{"compound": "Pd2Al3", "space_group": "I4/mmm", "method": "r²SCAN", "Pd 4d orbital occupancy per atom": 9.3, "Pd 4d-band center vs. EF (occupied states) [eV]": -4.41, "Al 3p orbital occupancy per atom": 2.2, "Al 3p-band center vs. EF (occupied states) [eV]": -4.52}
{"compound": "Pd3CuAl4", "space_group": "P4/mmm", "method": "r²SCAN", "Pd 4d orbital occupancy per atom": 9.4, "Pd 4d-band center vs. EF (occupied states) [eV]": -4.23, "Cu 3d orbital occupancy per atom": 9.7, "Cu 3d-band center vs. EF (occupied states) [eV]": -4.18, "Al 3p orbital occupancy per atom": 2.3, "Al 3p-band center vs. EF (occupied states) [eV]": -4.42}
{"compound": "triclinic Tl2GeOS2", "space_group": "P-1", "method": "r2SCAN+rVV10", "Ge 4p orbital occupancy per atom": 1.2, "centre of gravity of the occupied Ge 4p states with respect to the top of the valence band [eV]": -4.36, "O 2p orbital occupancy per atom": 4.9, "centre of gravity of the occupied O 2p states with respect to the top of the valence band [eV]": -3.69, "S 3p orbital occupancy per atom": 4.6, "centre of gravity of the occupied S 3p states with respect to the top of the valence band [eV]": -2.06}
{"compound": "monoclinic Pb3(AsO4)2", "space_group": "P2_1/c", "method": "r²SCAN", "As 4p orbital occupancy per atom": 1.2, "centre of gravity of the occupied As 4p states with respect to the top of the valence band [eV]": -4.60, "O 2p orbital occupancy per atom": 4.9, "centre of gravity of the occupied O 2p states with respect to the top of the valence band [eV]": -2.43}
{"compound": "hexagonal PrPdIn", "space_group": "P-62m", "method": "r²SCAN", "Pr 5d orbital occupancy per atom": 2.1, "Pr 5d-band center vs. EF (occupied states) [eV]": -2.14, "Pd 4d orbital occupancy per atom": 9.3, "Pd 4d-band center vs. EF (occupied states) [eV]": -3.22, "In 5s orbital occupancy per atom": 1.2, "In 5s-band center vs. EF (occupied states) [eV]": -5.62}
{"compound": "Mo2Fe3B2", "space_group": "Cmmm", "method": "r²SCAN", "Mo 4d orbital occupancy per atom": 5.3, "Mo 4d-band center vs. EF (occupied states) [eV]": -3.48, "Fe 3d orbital occupancy per atom": 6.7, "Fe 3d-band center vs. EF (occupied states) [eV]": -2.69, "B 2p orbital occupancy per atom": 2.5, "B 2p-band center vs. EF (occupied states) [eV]": -5.37}
{"compound": "Ta2Rh2Au", "space_group": "P4/mbm", "method": "r²SCAN", "Ta 5d orbital occupancy per atom": 3.9, "Ta 5d-band center vs. EF (occupied states) [eV]": -3.04, "Rh 4d orbital occupancy per atom": 8.2, "Rh 4d-band center vs. EF (occupied states) [eV]": -3.59, "Au 5d orbital occupancy per atom": 9.6, "Au 5d-band center vs. EF (occupied states) [eV]": -4.79}
{"compound": "orthorhombic MgInGa6", "space_group": "Pmm2", "method": "r²SCAN", "In 5s orbital occupancy per atom": 1.2, "In 5s-band center vs. EF (occupied states) [eV]": -4.48, "In 5p orbital occupancy per atom": 1.7, "In 5p-band center vs. EF (occupied states) [eV]": -4.01, "Ga 4s orbital occupancy per atom": 1.2, "Ga 4s-band center vs. EF (occupied states) [eV]": -5.88}
{"compound": "tetragonal Pd3Pt2Au", "space_group": "P4/mmm", "method": "r²SCAN", "Pd 4d orbital occupancy per atom": 9.3, "Pd 4d-band center vs. EF (occupied states) [eV]": -2.55, "Pt 5d orbital occupancy per atom": 8.9, "Pt 5d-band center vs. EF (occupied states) [eV]": -3.06, "Au 5d orbital occupancy per atom": 9.7, "Au 5d-band center vs. EF (occupied states) [eV]": -4.06}
{"compound": "orthorhombic YZr2Ir2In3", "space_group": "Amm2", "method": "r²SCAN", "In 5s orbital occupancy per atom": 1.1, "In 5s-band center vs. EF (occupied states) [eV]": -5.93, "In 5p orbital occupancy per atom": 2.2, "In 5p-band center vs. EF (occupied states) [eV]": -2.78}
{"compound": "orthorhombic Rb5SbS4Br2", "space_group": "Amm2", "method": "r2SCAN+rVV10", "Rb 4p orbital occupancy per atom": 6.0, "centre of gravity of the occupied Rb 4p states with respect to the top of the valence band [eV]": -9.95, "Sb 5s orbital occupancy per atom": 1.3, "centre of gravity of the occupied Sb 5s states with respect to the top of the valence band [eV]": -10.09, "Sb 5p orbital occupancy per atom": 2.5, "S 3p orbital occupancy per atom": 4.9}
{"compound": "RbMgScO3", "space_group": "Cmcm", "method": "r²SCAN", "Rb 4p orbital occupancy per atom": 5.9, "centre of gravity of the occupied Rb 4p states with respect to the top of the valence band [eV]": -9.30, "Sc 3d orbital occupancy per atom": 1.3, "centre of gravity of the occupied Sc 3d states with respect to the top of the valence band [eV]": -1.95, "O 2p orbital occupancy per atom": 5.2, "centre of gravity of the occupied O 2p states with respect to the top of the valence band [eV]": -1.53}
{"compound": "SnIrTe", "space_group": "P21/c", "method": "r²SCAN", "Te 5s orbital occupancy per atom": 1.8, "centre of gravity of the occupied Te 5s states with respect to the top of the valence band [eV]": -11.93, "Te 5p orbital occupancy per atom": 4.1, "centre of gravity of the occupied Te 5p states with respect to the top of the valence band [eV]": -3.71}
{"compound": "orthorhombic RhPt3B", "space_group": "Immm", "method": "r²SCAN", "Rh 4d orbital occupancy per atom": 8.2, "Rh 4d-band center vs. EF (occupied states) [eV]": -2.59, "Pt 5d orbital occupancy per atom": 8.9, "Pt 5d-band center vs. EF (occupied states) [eV]": -3.37, "B 2p orbital occupancy per atom": 2.4, "B 2p-band center vs. EF (occupied states) [eV]": -5.55}
{"compound": "cubic MgCu4Al", "space_group": "F-43m", "method": "r²SCAN", "Cu 3d orbital occupancy per atom": 9.8, "Cu 3d-band center vs. EF (occupied states) [eV]": -3.15, "Al 3p orbital occupancy per atom": 3.0, "Al 3p-band center vs. EF (occupied states) [eV]": -3.27}
{"compound": "spinel CdGa2O4", "space_group": "Fd-3m", "method": "r²SCAN", "Cd 4d orbital occupancy per atom": 9.9, "centre of gravity of the occupied Cd 4d states with respect to the top of the valence band [eV]": -5.92, "Ga 4s orbital occupancy per atom": 0.5, "centre of gravity of the occupied Ga 4s states with respect to the top of the valence band [eV]": -5.19, "Ga 4p orbital occupancy per atom": 0.7, "centre of gravity of the occupied Ga 4p states with respect to the top of the valence band [eV]": -3.08}
{"compound": "monoclinic K2AgCuCl6", "space_group": "C2/m", "method": "r2SCAN+U+rVV10", "K 3p orbital occupancy per atom": 6.0, "K 3p-band center vs. EF (occupied states) [eV]": -12.35, "Ag 4d orbital occupancy per atom": 9.5, "Ag 4d-band center vs. EF (occupied states) [eV]": -3.58, "Cu 3d orbital occupancy per atom": 9.4, "Cu 3d-band center vs. EF (occupied states) [eV]": -3.64}
{"compound": "monoclinic Ir2SnGe", "space_group": "P2_1/c", "method": "r²SCAN", "Ir 5d orbital occupancy per atom": 8.1, "Ir 5d-band center vs. EF (occupied states) [eV]": -2.82, "Sn 5s orbital occupancy per atom": 1.4, "Sn 5s-band center vs. EF (occupied states) [eV]": -7.90, "Sn 5p orbital occupancy per atom": 2.5, "Sn 5p-band center vs. EF (occupied states) [eV]": -3.86}
{"compound": "Ca2CuGa7", "space_group": "P4mm", "method": "r²SCAN", "Cu 3d orbital occupancy per atom": 9.7, "Cu 3d-band center vs. EF (occupied states) [eV]": -3.48, "Ga 4s orbital occupancy per atom": 1.1, "Ga 4s-band center vs. EF (occupied states) [eV]": -6.58, "Ga 4p orbital occupancy per atom": 2.4, "Ga 4p-band center vs. EF (occupied states) [eV]": -3.51}
{"compound": "orthorhombic KBa2PaS5", "space_group": "Immm", "method": "r2SCAN+rVV10", "K 3p orbital occupancy per atom": 6.0, "centre of gravity of the occupied K 3p states with respect to the top of the valence band [eV]": -13.71, "Ba 5p orbital occupancy per atom": 6.0, "centre of gravity of the occupied Ba 5p states with respect to the top of the valence band [eV]": -12.27, "Pa 6d orbital occupancy per atom": 2.9, "Pa 5f orbital occupancy per atom": 1.7}
{"compound": "UNpO5", "space_group": "C2/c", "method": "r2SCAN+U", "U 6d orbital occupancy per atom": 1.5, "centre of gravity of the occupied U 6d states with respect to the top of the valence band [eV]": -4.15, "U 5f orbital occupancy per atom": 2.6, "centre of gravity of the occupied U 5f states with respect to the top of the valence band [eV]": -1.70, "Np 6d orbital occupancy per atom": 1.5, "centre of gravity of the occupied Np 6d states with respect to the top of the valence band [eV]": -4.35}
{"compound": "trigonal BaYPuO6", "space_group": "P-31c", "method": "r2SCAN+U", "Ba 5p orbital occupancy per atom": 5.9, "centre of gravity of the occupied Ba 5p states with respect to the top of the valence band [eV]": -10.20, "Y 4d orbital occupancy per atom": 1.1, "centre of gravity of the occupied Y 4d states with respect to the top of the valence band [eV]": -2.16, "Pu 6d orbital occupancy per atom": 1.6, "centre of gravity of the occupied Pu 6d states with respect to the top of the valence band [eV]": -3.04}
{"compound": "NiVSbO6", "space_group": "P-31c", "method": "r2SCAN+U", "Sb 5p orbital occupancy per atom": 1.0, "centre of gravity of the occupied Sb 5p states with respect to the top of the valence band [eV]": -4.90, "O 2p orbital occupancy per atom": 4.9, "centre of gravity of the occupied O 2p states with respect to the top of the valence band [eV]": -2.76}
{"compound": "rhombohedral Y5CN4", "space_group": "R-3m", "method": "r²SCAN", "Y 4d orbital occupancy per atom": 1.5, "Y 4d-band center vs. EF (occupied states) [eV]": -2.00, "C 2p orbital occupancy per atom": 3.2, "C 2p-band center vs. EF (occupied states) [eV]": -0.99, "N 2p orbital occupancy per atom": 4.2, "N 2p-band center vs. EF (occupied states) [eV]": -1.94}
{"compound": "orthorhombic ScPd3Ga", "space_group": "Cmcm", "method": "r²SCAN", "Sc 3d orbital occupancy per atom": 1.7, "Sc 3d-band center vs. EF (occupied states) [eV]": -2.90, "Pd 4d orbital occupancy per atom": 9.3, "Pd 4d-band center vs. EF (occupied states) [eV]": -3.21, "Ga 4s orbital occupancy per atom": 1.2, "Ga 4s-band center vs. EF (occupied states) [eV]": -6.98}
{"compound": "monoclinic CsC4O3SF9", "space_group": "P2_1", "method": "r2SCAN+rVV10", "Cs 5p orbital occupancy per atom": 6.0, "centre of gravity of the occupied Cs 5p states with respect to the top of the valence band [eV]": -5.33, "C 2p orbital occupancy per atom": 1.7, "centre of gravity of the occupied C 2p states with respect to the top of the valence band [eV]": -7.63, "O 2p orbital occupancy per atom": 4.9, "centre of gravity of the occupied O 2p states with respect to the top of the valence band [eV]": -2.44}
{"compound": "hexagonal Y2Fe17N3", "space_group": "P6_3/mmc", "method": "r²SCAN", "Y 4d orbital occupancy per atom": 2.1, "Y 4d-band center vs. EF (occupied states) [eV]": -2.65, "Fe 3d orbital occupancy per atom": 6.7, "Fe 3d-band center vs. EF (occupied states) [eV]": -2.64, "N 2p orbital occupancy per atom": 4.3, "N 2p-band center vs. EF (occupied states) [eV]": -5.55}
{"compound": "orthorhombic Fe5Pd", "space_group": "Cmmm", "method": "r²SCAN", "Fe 3d orbital occupancy per atom": 6.7, "Fe 3d-band center vs. EF (occupied states) [eV]": -2.71, "Pd 4d orbital occupancy per atom": 9.3, "Pd 4d-band center vs. EF (occupied states) [eV]": -4.19}
{"compound": "orthorhombic LaYAu3", "space_group": "Cmcm", "method": "r²SCAN", "Au 5d orbital occupancy per atom": 9.6, "Au 5d-band center vs. EF (occupied states) [eV]": -4.90}
{"compound": "tetragonal Ca10Sb4O3", "space_group": "I4/mmm", "method": "r²SCAN", "Sb 5s orbital occupancy per atom": 1.8, "Sb 5s-band center vs. EF (occupied states) [eV]": -10.45, "Sb 5p orbital occupancy per atom": 4.9, "Sb 5p-band center vs. EF (occupied states) [eV]": -3.59, "O 2p orbital occupancy per atom": 5.4, "O 2p-band center vs. EF (occupied states) [eV]": -6.03}
{"compound": "monoclinic Cu2ZnSnTe2Se2", "space_group": "C2", "method": "r2SCAN+rVV10", "Cu 3d orbital occupancy per atom": 9.8, "centre of gravity of the occupied Cu 3d states with respect to the top of the valence band [eV]": -2.24, "Zn 3d orbital occupancy per atom": 10, "centre of gravity of the occupied Zn 3d states with respect to the top of the valence band [eV]": -7.52, "Sn 5s orbital occupancy per atom": 1.4, "centre of gravity of the occupied Sn 5s states with respect to the top of the valence band [eV]": -8.43}
{"compound": "Sc2Pd4GaAl", "space_group": "P-3m1", "method": "r²SCAN", "Ga 4p orbital occupancy per atom": 2.3, "Ga 4p-band center vs. EF (occupied states) [eV]": -3.13, "Al 3p orbital occupancy per atom": 2.2, "Al 3p-band center vs. EF (occupied states) [eV]": -3.12}